First-principles data

Crystal & Symmetry & Case & Functional & Remark & Result \\
\hline
TiPtCu2Zn & No. 11 & - & r²SCAN & - & DOS at the Fermi level (SOC included) 0.39 per eV per atom; spin-orbit-corrected cohesive energy E_coh 4.19 eV atom⁻¹ \\
TiMn3Co4 & No. 229 & - & r2SCAN + spin-orbit coupling & - & μ₀M_spin 1.60 T \\
Cr3Au & No. 223 & - & HSE06 & - & ΔEf 1.32 eV atom⁻¹ \\
BiCu(CO3)2 & No. 19 & - & r2SCAN+rVV10 & - & magnetic moment per atom 0.00 μ_B/atom \\
theta-Al2O3 & - & N_O-Ga_Al & r²SCAN & - & pair binding energy ((Ga_Al-N_O)^{+3} from Ga_Al^{0} + N_O^{+3}, energy released on pairing) -0.51 eV; pair binding energy ((Ga_Al-N_O)^{+1} from Ga_Al^{0} + N_O^{+1}, energy released on pairing) 0.29 eV; pair binding energy ((Ga_Al-N_O)^{0} from Ga_Al^{0} + N_O^{0}, energy released on pairing) 0.27 eV; pair binding energy ((Ga_Al-N_O)^{-1} from Ga_Al^{0} + N_O^{-1}, energy released on pairing) 0.32 eV \\
ScHfN2 & No. 123 & - & PBEsol + spin-orbit coupling & - & phonon energy at 50% accumulation of the 77 K electrical resistivity 18 meV \\
ScZrRuCo & P4mm & +1.2% biaxial strain in the (100) plane & HSE06 & - & mean atomic volume 16.4 A^3/atom \\
crystalline Rh/amorphous ZrO2 gate stack & - & - & r²SCAN & a learned potential made the glass; this method failed its lab check & effective workfunction Φ_eff 4.913 eV \\
Ag3CuAl3(1 1 0) & No. 107 & 4.2 Å film & PBEsol & - & workfunction 4.37 eV \\
Ta4Nb & No. 87 & - & r²SCAN & - & colour parameter L* 70; a* value 9; color parameter b* -4; CIELAB chroma C* 10 \\
Sr3TeS2 & No. 71 & - & HSE06 & - & computed E_gap 2.64 eV \\
V3BrCl7 & No. 8 & - & HSE06 & - & computed E_gap 1.07 eV \\
Fm-3m Au(110) on P2/c ZnWO4(010), fit 4 & - & - & r2SCAN+rVV10 with HSE06 band edges & this method failed a lab check: a barrier's change between two metals on one substrate & n-SBH 1.10 eV; p-SBH 3.25 eV \\
NiScGa2S5 & No. 156 & - & r2SCAN+rVV10 & - & mean atomic volume 19.8 A^3/atom \\
Na2ZrMo3O12 & C2/c & - & r²SCAN & - & ΔEf -2.43 eV atom⁻¹ \\
CsRbCaCl4 & No. 107 & +2.4% biaxial strain in the (001) plane & MS2 & - & E_strained − E_unstrained 5.714 meV atom⁻¹; mean in-plane normal stress in the tension-positive convention 0.976 GPa \\
MgCd2O3 & No. 9 & - & r²SCAN & - & B0 112 GPa \\
La2RhCuZn4 & No. 38 & - & r²SCAN & - & colour parameter L* 80; a* value -4; color parameter b* 1; CIELAB chroma C* 4 \\
Pd3PtIn4 & No. 229 & - & SevenNet-l3i5 (machine-learned potential) & - & maximum phonon frequency at Γ (simulation cell) 146.8 cm⁻¹; alloy formation enthalpy from the Pm-3m parent compounds PdIn and PtIn 3.787 meV atom⁻¹ \\
Fe2WAl & No. 225 & - & r2SCAN + spin-orbit coupling & - & magnetocrystalline anisotropy constant -4.33 MJ/m³; magneto-crystalline anisotropy energy E_MCA -0.69 meV per magnetic atom \\
Al4VO7 & No. 63 & - & r2SCAN+U & - & zz component of the V electric-field-gradient tensor in its principal axis system 5.21 ×10²¹ V/m²; V quadrupolar asymmetry parameter ηQ 0.40; absolute value of the nuclear quadrupole coupling constant of vanadium 6.56 MHz; max. NQR freq. (V) 1.38 MHz \\
Na(C2H5O2N)(NO3) & No. 9 & - & r²SCAN & signs depend on the cell's orientation & d32 coefficient for second-harmonic generation -0.43 pm/V; d31 coefficient for second-harmonic generation 0.41 pm/V; d33 coefficient for second-harmonic generation 0.37 pm/V; d13 coefficient for second-harmonic generation -0.26 pm/V; d12 coefficient for second-harmonic generation 0.25 pm/V; d11 coefficient for second-harmonic generation -0.24 pm/V \\
BaPt2Al9 & No. 141 & - & r²SCAN & - & zz component of the Ba electric-field-gradient tensor in its principal axis system -1.56 ×10²¹ V/m²; Ba quadrupolar asymmetry parameter ηQ 0.00; absolute value of the nuclear quadrupole coupling constant of barium 8.90 MHz; max. NQR freq. (Ba) 4.45 MHz \\
NiZnAl & No. 74 & - & PBEsol+DMFT & - & maximum long-time d-shell magnetic moment in the paramagnetic phase 0.034 μB; instantaneous d-shell moment (maximum over sites) 0.924 μB; ratio of the quasiparticle effective mass to the band mass 1.115 \\